First-principles data

Y3Ga5O12 (yttrium gallium garnet) (space group Ia-3d, cubic) by r2SCAN -> Y-site V_zz -4.21 ×10²¹ V/m², Y-site field-gradient asymmetry parameter 0.94, O-site V_zz 5.89 ×10²¹ V/m², O-site field-gradient asymmetry parameter 0.64, modulus of the oxygen nuclear quadrupole coupling e²Qq/h 3.64 MHz, highest ν_NQR(O) 1.02 MHz
Sr3S5H4 (space group P-3m1, trigonal) by r2SCAN+rVV10 -> formation energy relative to the convex hull 57 meV per atom, cohesive energy 3.83 eV/atom, mass per unit volume 2.60 g cm⁻³
NpAcN2I (space group P21/m, monoclinic) by r2SCAN+rVV10 -> average volume per atom 25.2 A^3/atom
V5Te8 (space group C2/m, monoclinic) by r2SCAN+rVV10 -> maximum atomic magnetic moment μ_max 1.97 Bohr magnetons, magnetic polarization J 0.33 T, abs(P(E_F)) 80 %, energy gain of the FM state over the most stable alternative spin configuration 16 meV per magnetic atom
AuSr2 (space group Pnnm, orthorhombic), neutral Vac_Au, 24-atom cell, Au-rich by r2SCAN -> formation energy 1.76 eV
cubic Rb2O(111)/tetragonal ZnSiAs2(110) by r2SCAN+rVV10 -> work of interfacial separation 0.41 J/m^2, shortest nearest-neighbour distance across the interface 3.43 Å, interface dipole -2.83 eV
Ga6AuLa (space group P4/mmm, tetragonal) by PBEsol -> wavenumber of the lowest-lying optical phonon at the Brillouin zone centre (negative if imaginary) 45.63 1/cm, phonon resistivity ρ_ph perpendicular to c at room temperature 16.15 μΩ·cm, phonon-induced electrical resistivity in the c direction at room temperature 34.07 μΩ·cm, electron-phonon interaction constant lambda 0.324, electron MFP at room temperature 11.98 nm
SnRhLa (space group P-62m, hexagonal) by PBEsol+SOC -> temperature coefficient of resistivity at room temperature 0.35 % per K, resistivity ρ at T = 77 K 21 μΩ·cm, 300 K resistivity of a 8 nm line along the most conductive of the three axes 100 μΩ·cm, 300 K current-weighted mean free path of conduction electrons 2.6 nm, Drude relaxation time at room temperature 6.9 fs, electronic thermal conductivity from the Wiedemann–Franz law at room temperature 7.0 W/m-K
Cu5Ga2Al (space group I4/mmm) by r2SCAN -> unscreened Drude plasma energy 8.24 eV, smallest eigenvalue of the unscreened plasma frequency tensor 8.02 eV, energy of the lowest-lying plasmon 16.23 eV, LSPR quality factor −ε′/ε″ (λ = 633 nm) 0.61, fraction of incident sunlight absorbed by an opaque specimen 26 %, visible light transmission (VLT) through a 10 nm film 22 %
SnGa4Pt3Ca2 (space group P-4m2, tetragonal) by r2SCAN -> interband ε_2 at 3 eV 8.0, interband ε_2 at 5 eV 6.2
IrTi3C (space group Imma, orthorhombic) by r2SCAN -> C-site V_zz -0.23 ×10²¹ V/m², C-site field-gradient asymmetry parameter 0.75
AlCo2S4 (space group Fd-3m, cubic) by PBEsol -> net magnetic moment μ 0.00 μB per atom